First-principles data

Compound, Space group, Functional, "Softest unstable phonon frequency calculated with the r2SCAN functional (negative, or 0 if there is none) [cm^-1]", Maximum phonon energy ħω_max (r²SCAN) [cm^-1], First moment of the normalized r2SCAN phonon density of states [cm^-1], High-to-low edge ratio of the lowest-lying vibrational band gap at the r2SCAN level (1 if no gap opens), Zero-point energy (r2SCAN) [meV/atom], "vib. entropy (298 K, r2SCAN) [J/(mol K)]"
Cu3Au-type Pd3Mn, -, "r2SCAN, harmonic", 0, 238, 147, 1, 27.3, 142.0
VCa2O3, P-3m1, "harmonic phonons (r2SCAN, with PBEsol+U's Born charges)", 0, 577, 318, 1, 59.2, 110.4
RhSr2O3, Immm, "r2SCAN, harmonic", 0, 776, 267, 1.06, 49.6, 150.0